Task: estimate the DFT-HSE06 result for VIr2Rh (P4/mmm, No. 123).
Answer: lowest Γ-point phonon frequency excluding acoustic modes (imaginary reported as negative) 104.5 cm-1

Task: estimate the DFT-PBEsol result for ordered In0.75Ga0.25N (P-4m2, No. 115).
Answer: lowest Γ-point phonon frequency excluding acoustic modes (imaginary reported as negative) 91.09 cm-1, mean κ_lat (T = 300 K) 64.59 W/(m K), phonon thermal conductivity perpendicular to the c-axis at 300 K 69.56 W/(m K), c-axis lattice thermal conductivity at 300 K 54.67 W/(m K) and isotropic average of the lattice thermal conductivity tensor at 300 K in the absence of isotopic disorder 66.12 W/(m K)

Q: What does DFT-PBEsol give for MgCu2SiSeTe3 (Cm) (+0.75% biaxial strain in the (001) plane)?
A: The lowest Γ-point phonon frequency excluding acoustic modes (imaginary reported as negative) is 44.84 cm-1.

Task: estimate the DFT-r2SCAN result for Rb2LiTlCl6 (Fm-3m, No. 225) (in the unit cell of Cs2LiTlCl6).
Answer: lowest Γ-point phonon frequency excluding acoustic modes (imaginary reported as negative) -33.74 cm-1, mean high-frequency relative permittivity 3.009, long-wavelength index of refraction (isotropic average) 1.735 and birefringence Δn (n_e − n_o) 0.000